Computed values

Crystal & Symmetry & Functional & Conduction-band density-of-states effective mass [mₑ] & N$_{C}$ (300 K) [cm^-3] & Energy separation between the two lowest conduction bands [eV] & Hole effective mass [mₑ] & Density of states effective mass of holes [mₑ] & Effective valence band density of states (300 K) [cm^-3] \\
\hline
Nd$_{2}$OSeF$_{2}$ & P6$_{3}$/m & r2SCAN meta-GGA & 1.3 & 3.8e+19 & 0.12 & 3.7 & 7.2 & 4.9e+20 \\